- cubic AlBeNi₂ (Fm3̄m): DFT (r2SCAN) unit-cell volume (Z = 4) 165.6 Å³
- monoclinic Ta₃SiTe₆ (Pc): r²SCAN+rVV10 unit cell volume (20 atoms) 524.4 Å³